First-principles data

With r2SCAN+U, we obtain for OsCoBaO$_6$ (space group P312) a hole mass (in the ab plane) of 11 m_e and a hole mass (along c) of 14 m_e.

With DFT-r2SCAN, we obtain for HfSc$_2$S$_5$ (space group Cmcm) a hole mass (along c) of 0.23 m_e, a hole mass (along b) of 1.2 m_e and a hole mass (along a) of 2.5 m_e.

With DFT-r2SCAN, we obtain for Th$_2$O$_8$As$_2$ (space group Cm) a hole mass (at 8° from the normal to the bc plane) of 1.5 m_e, a hole mass (at 8° from c) of 9.7 m_e and a hole mass (along b) of 20 m_e.

Calculations on Ag$_2$RbAsO$_4$ (space group I$\bar{4}$2m) with DFT-r2SCAN yield a hole mass (in the ab plane) of 1.2 m_e and a hole mass (along c) of 2.2 m_e.